formula  symmetry  case  functional  remark  result
Au7In2Ga2  C2/m  -  DFT-r2SCAN  -  Au 5d contribution to N(E_F) in states per eV per Au atom 0.065; In 5s contribution to N(E_F) in states per eV per In atom 0.094; In 5p contribution to N(E_F) in states per eV per In atom 0.31; Ga 4s contribution to N(E_F) in states per eV per Ga atom 0.088; Ga 4p contribution to N(E_F) in states per eV per Ga atom 0.31
ordered CdSe0.25S0.75  Pmn21  p-type conduction  HSE06 + spin-orbit coupling  -  600 K Seebeck coefficient when doped to 1e+18 carriers per cubic centimeter 646 uV/K; 600 K Seebeck coefficient when doped to 1e+19 carriers per cubic centimeter 449 uV/K; 600 K Seebeck coefficient when doped to 1e+20 carriers per cubic centimeter 259 uV/K; 600 K Seebeck coefficient when doped to 1e+21 carriers per cubic centimeter 109 uV/K
Ba2RhZrO6  Fm-3m  -  DFT-r2SCAN  -  elastic constant C11 311 GPa; elastic constant C12 101 GPa; elastic constant C44 86.4 GPa
Ti2VO5  C2/c  -  DFT-HSE06  -  calculated smallest direct gap 1.23 eV
ordered NiIn0.2Al0.8  P4/mmm  -  DFT-r2SCAN  -  ρλ product along the least favorable axis 9.92 ×10⁻¹⁶ Ω m²
La2Fe2B2C  C2/m  -  DFT-r2SCAN  The state that began with all its spins parallel has lost its moments, and lies 23 meV per spin above this order in r2SCAN, which is far less than parallel spins do in the model. So its spins don't follow the model, and none of these values can be relied on  antiferromagnetic ordering temperature 137 K; T_MFA 342 K; Curie–Weiss temperature -231 K; width of the magnon spectrum 276 meV
Ru2ZnAl3  P4/mmm  -  DFT-r2SCAN  -  ρλ product along the least favorable axis 22.4 ×10⁻¹⁶ Ω m²
SrCu12  I4/mmm  -  DFT-r2SCAN  -  L* value 83; a* value 3; colour coordinate b* 5; C* value in CIELAB color space 6
MgTe(11-20)/Ba2HfS4(001) stack  -  -  r²SCAN+rVV10  -  interfacial work of separation 0.415 J/m2; shortest film–substrate distance 2.47 Å; interface dipole Δ 1.66 eV
Sn6AsTe3Se2  C2/m  -  r²SCAN+rVV10  -  E_F-referenced center of mass of the occupied As 4p partial DOS -3.07 eV; Te 5s orbital occupancy per atom 1.8; E_F-referenced center of mass of the occupied Te 5s partial DOS -11.42 eV; Te 5p orbital occupancy per atom 4.3; E_F-referenced center of mass of the occupied Te 5p partial DOS -2.96 eV; Se 4p orbital occupancy per atom 4.5
amorphous BC:H (10 at.% B, 75 at.% C and 15 at.% H, mass density 2.943 g cm⁻³)  -  -  r²SCAN+rVV10  a learned potential made the glass; the glass is under strong stress  p 21.1 GPa
La2Sc2Si2O  I4/mmm  -  DFT-r2SCAN  -  ε_2^inter(3 eV) 11; ε_2^inter(5 eV) 6.9